DFT results

Formula  Space group  System  observed  Method  Remark  Result
rhombohedral HfZr3S6Se2  R-3m, No. 166  -  -  MACE-MPA-0+D3(BJ) (machine-learned potential)  -  ΔH_f -1.6 eV atom⁻¹
orthorhombic Rb4As3  Cmcm, No. 63  -  -  r²SCAN+rVV10  -  ΔH_f -0.6 eV atom⁻¹
tetragonal ZnBeS2  P-4m2, No. 115  -  -  r2SCAN  -  refractive index for light polarized perpendicular to the c axis 2.274; n (E ∥ c) 2.299
tetragonal PtGaAl4  I41/amd, No. 141  -  -  r2SCAN  -  bulk modulus K 108 GPa
tetragonal Sc4MgRu  P4/mmm, No. 123  -  -  r2SCAN  -  d_NN(Sc–Ru) 2.76 angstrom; d_NN(Sc–Mg) 3.23 angstrom
tetragonal Ag2InAlTe4  I-4, No. 82  (110)-oriented surface, AgAlTe2 termination above Te, from the bulk band edges  -  r²SCAN+rVV10  -  surface IP 5.3 eV
rhombohedral Hf2GaB  R3m, No. 160  -  -  MS-B86bl  -  N(E) within ~0.4 eV of E_F 0.744 states/eV per atom
monoclinic Cd2Zn2PSe2I  Pc, No. 7  substitutional Li on the Zn site  -  r²SCAN+rVV10, against HSE06's band edges  -  acceptor CTL w.r.t. VBM 0.78 eV; energy separation between the deepest defect level and the nearest band edge 0.78 eV
orthorhombic FrFe2Te3  Cmcm, No. 63  -  -  r²SCAN+rVV10  -  magnetic moment per atom 0.0 μ_B/atom
tetragonal Li2AgPSe4  I-42m, No. 121  -  -  M06-SX  doubtful: it includes the strain energy of another functional's geometry  E_mix (ref. Li3PSe4 and Ag3PSe4, both I-42m) -16.67 meV/atom
tetragonal CaAgScF6  P42nm, No. 102  -  -  r2SCAN  -  highest polar LO phonon frequency 564 cm⁻¹
KYF4  P31  -  -  r²SCAN shifted to the HSE06 gap  -  ordinary-ray index of refraction at a wavelength of 589 nm 1.45; n (E ∥ c, λ = 589 nm) 1.44
monoclinic Pt(HF2)F4  C2/m, No. 12  -  -  r²SCAN+rVV10  -  mean Bader charge on platinum atoms 2.31 e; mean Bader charge on hydrogen atoms 0.75 e; mean Bader charge on fluorine atoms -0.51 e
tetragonal V2Au3  P4/nmm, No. 129  -  -  r2SCAN  -  second-order elastic constant C11 160 GPa; second-order elastic constant C12 139 GPa; second-order elastic constant C13 106 GPa; second-order elastic constant C33 225 GPa; second-order elastic constant C44 73.6 GPa; second-order elastic constant C66 110 GPa
hexagonal MgRh3B2  P6/mmm, No. 191  -  -  r2SCAN  -  Rh 4d partial density of states at the Fermi level per eV per Rh atom 0.22; B 2p partial density of states at the Fermi level per eV per B atom 0.075
hexagonal Ti2HgN  P63/mmc, No. 194  (0001)-oriented surface  -  PBEsol  -  work function 4.0 eV
hexagonal Hf3Zr3PtSb2  P-62m, No. 189  +2% biaxial strain in the (0001) plane  -  PET-OMat-S (machine-learned potential)  -  V/N 22 Å3/atom
2-MnP4  -  -  MnP4 (monoclinic 8-layer (8L), C2/c): band gap = 0.28 eV (single crystal, thermal gap, twice the resistivity activation energy, resistivity vs temperature)  HSE06  -  calculated VBM–CBM gap 1.6 eV
NpRh8  I4/mmm  -  -  r2SCAN  -  magnetic moment per atom 0.0 μ_B/atom
monoclinic Y2Ga2Si  C2/m, No. 12  -  -  r2SCAN  -  second-order elastic constant C11 156 GPa; second-order elastic constant C12 56.3 GPa; second-order elastic constant C13 29.9 GPa; second-order elastic constant C22 135 GPa; second-order elastic constant C23 71.7 GPa; second-order elastic constant C33 141 GPa
hexagonal V3Zn4  P6/mmm, No. 191  -  -  PBEsol  -  ΔH_f 0.2 eV atom⁻¹
monoclinic Cu2CdSiS2Te2  C2, No. 5  -  -  r²SCAN+D3(BJ)-ATM  -  lowest optical-branch frequency at the BZ center (negative for an imaginary mode) 52.16 cm⁻¹
monoclinic TlCdO(AsO4)  C2/c, No. 15  -  -  r2SCAN  -  electron DOS effective mass 0.26 m_0; effective density of states in the conduction band at 300 K 3.3e+18 per cm³; energy separation to the next conduction band 3.71 eV; hole eff. mass 1.9 m_0; hole DOS effective mass 2.0 m_0; effective density of states in the valence band at 300 K 7.3e+19 per cm³
SrPd2InSi  P4/nmm  -  -  r2SCAN  -  ΔH_f -0.8 eV atom⁻¹
orthorhombic YMg2Sn3  Cmmm, No. 65  -  -  r2SCAN  -  second-order elastic constant C11 73.3 GPa; second-order elastic constant C12 51.7 GPa; second-order elastic constant C13 42.9 GPa; second-order elastic constant C22 71.6 GPa; second-order elastic constant C23 40.8 GPa; second-order elastic constant C33 102 GPa
orthorhombic Ac2Pd2Au  Cmmm, No. 65  -  -  r2SCAN  -  width of the hyperbolic region 0.00 eV; mean imaginary part of the interband dielectric function from 800 to 2500 nm 30
monoclinic GeMoTe6  C2/m, No. 12  -  -  r²SCAN+rVV10  -  volume magnetization μ_0M 0.053 T; spin polarisation at the Fermi level 5 %
monoclinic TaSbO4  Pc, No. 7  -  TaSbO4 (stibiotantalite, Pna21): density = 7.53 g/cm³ (calculated from X-ray cell)  r2SCAN  -  energy above the convex hull 94 meV/atom; cohesive energy E_c 5.97 eV atom⁻¹; crystallographic density D_x 7.44 g cm⁻³; ΔE_f with SOC -2.319 eV atom⁻¹
skutterudite IrP3  -  substitutional C on the P site, in the growth that favours it most  -  r²SCAN with HSE06 band edges  -  formation energy in the 0 charge state with the Fermi level at the valence band maximum 2.62 eV; formation energy in the -1 charge state with the Fermi level at the valence band maximum 2.63 eV
CaY2Rh2  P4/mbm  -  -  r2SCAN  -  EFG tensor eigenvalue V_zz for Ca 4.23 ×10²¹ V/m²; electric field gradient asymmetry η at the calcium nucleus 0.00; size of the Ca NMR quadrupolar coupling C_Q 4.17 MHz; highest Ca NQR frequency 0.894 MHz; EFG tensor eigenvalue V_zz for Y 4.54 ×10²¹ V/m²; electric field gradient asymmetry η at the yttrium nucleus 0.03
tetragonal Ag3(SO4)4  I-42d, No. 122  -  -  r2SCAN  the magnetic order is undecided  highest magnetic moment on any atom 0.46 Bohr magnetons; volume magnetization μ_0M 0.00 T; E(lowest non-FM order) − E(FM) 0.0 meV per magnetic atom
triclinic C16H15N3  P-1, No. 2  -  -  r²SCAN+rVV10  -  bulk modulus K 12 GPa